[DFT (PBEsol)] TiW2Mo3Co7 in R3m: cell volume (hexagonal axes, Z = 3) = 479.0 Å³
[GFN1-xTB (tight binding)] GeSi in Imm2, #44: cell volume = 194.3 Å³, number of formula units Z = 4, volume per atom = 24.29 Å³